Simulation summary

Q: What does HSE06, as a correction to r2SCAN give for the ThHfO$_{4}$ (010) surface in C2/c (against: InP) (remark: about 0.9 eV less on a face of like energy)?
A: The surface ionisation energy by HSE06 is 8.35 eV and the surface electron affinity by HSE06 is 1.90 eV.

Task: estimate the HSE06, as a correction to r2SCAN+rVV10 result for the Te$_{2}$O$_{5}$ (001) surface in P2$_{1}$.
Answer: surface ionisation energy by HSE06 8.20 eV and surface electron affinity by HSE06 at the most stable face 4.80 eV

Task: estimate the HSE06, as a correction to r2SCAN+rVV10 result for the HgSb$_{2}$O$_{6}$ (0001) surface in P-31m.
Answer: surface ionisation energy by HSE06 8.18 eV and surface electron affinity by HSE06 at the most stable face 6.01 eV

Q: What does HSE06, as a correction to r2SCAN+rVV10 give for the BiSbTe$_{2}$S (0001) surface in R3m (remark: from the mean of two unlike faces)?
A: The surface ionisation energy by HSE06 is 5.10 eV and the surface electron affinity by HSE06 is 4.46 eV.

Task: estimate the HSE06, as a correction to r2SCAN+rVV10 result for the MgZn$_{2}$Te$_{3}$ (010) surface in Cc.
Answer: surface ionisation energy by HSE06 5.90 eV and surface electron affinity by HSE06 at the most stable face 3.31 eV